Calculated properties

UTiF6 (space group Immm) / r2SCAN+U / unit cell volume (Z = 2) 319.2 Å³ / volume per atom 19.95 Å³
LaScPd2Ga2 (space group P-3m1) / vdW-DF2 / unit cell volume (Z = 1) 131.2 Å³ / volume per atom 21.86 Å³
Cs3RbBr4 (space group Cmmm) / MS1 / unit cell volume 780.0 Å³ / number of formula units Z 2
Gd3AlO (space group Pm-3m) / r²SCAN / unit cell volume (Z = 1) 109.3 Å³
LiMn2Sb2 (space group P-3m1) / r²SCAN / unit cell volume 119.4 Å³ / number of formula units Z 1
Ba2SnO3 (space group P-3) / r²SCAN / unit cell volume 251.9 Å³ / number of formula units Z 2
TiMoN2 (space group P4/mmm) / r²SCAN / unit cell volume 39.15 Å³ / number of formula units Z 1 / volume per atom 9.788 Å³
Sr3Al2Sb4 (space group C2/m) / r2SCAN+rVV10 / unit cell volume 564.5 Å³ / number of atoms in the cell 18 / volume per atom 31.36 Å³